Formula & Space group & System & Theory & Remark & Result \\
\hline
melt-quenched amorphous Zr0.67Hf0.33O2 & - & - & r2SCAN+rVV10 & a learned potential made the glass & electronic dielectric constant 4.68; static dielectric constant 23.2 \\
scheelite zirconium germanate & - & v_O & r2SCAN with HSE06 band edges & further charges may be stable & zero phonon line (hole capture at charge +1) 3.28 eV; relaxation energy (hole capture at charge +1) 2.32 eV; mean phonon energy (hole capture at charge +1) 34 meV; lower bound on the Huang Rhys factor (hole capture at charge +1) 68.7; classical barrier to nonradiative capture (hole capture at charge +1) 0.10 eV; emission peak if radiative (hole capture at charge +1) 0.96 eV \\
V12MoGe3 & Pmmm & - & r2SCAN & - & states at the Fermi level 0.95 per eV per atom \\
lanthanum tin sulfide La2SnS5 & Pbam, #55 & - & r2SCAN & - & shear modulus 37.7 GPa; Young's modulus 97.4 GPa; Poisson ratio 0.29; density 5.07 g/cm³; hydrostatic bulk modulus 76.8 GPa; universal anisotropy index 0.41 \\